First-principles data

WCr2 (space group I4/mmm), (100) face by r2SCAN meta-GGA → surface energy σ 3.1 J m-2
Ca2ZnN (space group Cmcm) by r2SCAN meta-GGA → absorption cross section per unit volume of a small sphere in water from 400 to 700 nm 26 μm²/μm³, absorption cross section per unit volume of a small sphere in water from 700 to 1350 nm 10 μm²/μm³
VFe4Co3Be16 (space group P-43m) by r2SCAN meta-GGA → theoretical density 4.74 g/cm³, ΔE vs. competing phases 16 meV atom⁻¹, atomization energy per atom 4.32 eV/atom, Fermi-level density of states 0.36 per eV per atom
Ba2ZnS3 (space group Pnma), T = 300 K by r2SCAN+rVV10 → a-axis lattice thermal conductivity of a single 100 nm grain 1.4 W/m·K, grain-interior phonon thermal conductivity parallel to b at 100 nm grain size 1.9 W/m·K, intragranular κ_lat along the c axis (grain size 100 nm) 1.2 W/m·K
K3Ge2I7 (space group I4/mmm) by r2SCAN+rVV10 → V/N 41 Å³/atom
Ba7Bi(BO3)6 (space group R-3) by r2SCAN meta-GGA → rms displacement of O along c at 298 K 0.110 angstrom, u_rms of O perpendicular to c at 298 K 0.124 angstrom
CrO2F2 (space group P21/c), (001) face, F termination above O by r2SCAN+rVV10 → energy of occupied surface states above the valence band maximum 0.12 eV, scalar surface stress ½ Tr f (positive if tensile) -0.2 N/m
Ag2Au4Bi (space group Cmcm) by r2SCAN meta-GGA → theoretical energy band gap 0.0 eV
CdCl2/MoS2 bilayer by r2SCAN+rVV10 with HSE06 band edges → conduction band step from MoS2 to CdCl2 0.636 eV
Ho2Au5F21 (space group P-1) by r2SCAN meta-GGA → 5d-projected electron count per Ho site in the occupied bands 0.9, occupied Ho 5d band centre relative to the VBM -3.87 eV, 5d-projected electron count per Au site in the occupied bands 8.6, occupied Au 5d band centre relative to the VBM -2.74 eV, 2p-projected electron count per F site in the occupied bands 5.5, occupied F 2p band centre relative to the VBM -2.86 eV
orthorhombic BaNb2O6 (021)/tetragonal Si3Ge (110) [diamond structure (100)] by r2SCAN+rVV10 with HSE06 band edges → valence band step from Si3Ge to BaNb2O6 -3.84 eV, conduction band step from Si3Ge to BaNb2O6 -0.322 eV
Zn2TiGeN4 (space group I-4), (001) face by r2SCAN meta-GGA (remark: may be polar) → surface energy σ 2.2 J m-2